| Compound | Space group | System | Functional | Remark | Result |
|---|---|---|---|---|---|
| amorphous In2O3 | - | Fe on In's site | HSE06 | this method failed its lab check; a learned potential made the glass; often metastable | standard deviation over sites of the transition level above valence band (0/-1) 0.43 eV |
| BTe | Fmm2 | - | M08-HX | - | calculated smallest direct gap 5.341 eV |
| LaScHfPt2 | I-4m2 | Zr substituting for Hf, 11.1% Zr | r2SCAN+SOC | - | density of states within about 0.4 eV of the Fermi level 0.828 states/eV per atom |
| Y3Ga2 | I4/mcm | - | r²SCAN | - | shear modulus 43.6 GPa; Young's modulus 107 GPa; Poisson ratio 0.22; density 5.35 g/cm³; hydrostatic bulk modulus 64.2 GPa; universal anisotropy index 0.06 |
| TiSe2 | P63mc | +0.8% equibiaxial strain in (0001) | rVV10 | - | lowest optical phonon at the zone centre (negative if imaginary) 20.73 cm⁻¹ |
| Ba2SnTaO6 | I4/m | - | r²SCAN | - | colour CIELAB (L*) 35; colour CIELAB (a*) -3; colour CIELAB (b*) -12; colour CIELAB (C*) 12 |
| Sc7Ir2S2 | Imm2 | - | r2SCAN+rVV10 | - | formation energy -1.23 eV/atom |
| TiAuGa | F-43m | - | PBEsol | - | formation energy -0.43 eV/atom |
| K3BSb2 | C2/c | in the unit cell of K3BAs2 | HSE06 | - | calculated smallest direct gap 1.931 eV; hole mass (harmonic mean over directions) 0.575 m_e |
| 27H-SiC | - | - | r²SCAN | - | powder d 6.02 pm/V; largest d with pump and harmonic polarised alike 10.1 pm/V; Miller ratio 0.034 pm/V |
| In5Se | P4/mmm | - | r²SCAN | - | permittivity at 633 nm (ε1) -30; permittivity at 633 nm (ε2) 26 |
| C4H4BrN2NaO3 | C2/c | - | r2SCAN+rVV10 | - | electron density of states mass 10 m_e; effective density of conduction states at 300 K 8.1e+20 per cm³; distance to the next conduction band 0.00 eV; hole mass 15 m_e; hole density of states mass 10 m_e; effective density of valence states at 300 K 8.1e+20 per cm³ |
| Li3IrH6 | Pnma | - | r²SCAN | - | density 4.26 g/cm³ |
| MgCdO2 | Pmmn | - | r²SCAN | - | bulk over shear modulus 2.00; longitudinal sound speed 6.43 km/s; transverse sound speed 3.52 km/s; mean sound speed 3.93 km/s; Debye temperature 522 K; minimum lattice thermal conductivity 1.5 W/(m K) |
| CdAg5Zn2 | I4/mmm | - | OFR2 | doubtful | density of states within about 0.2 eV of the Fermi level 0.299 states/eV per atom |
| Fr3RhH6 | Fm-3m | - | HSE06 | - | calculated band gap 4.23 eV |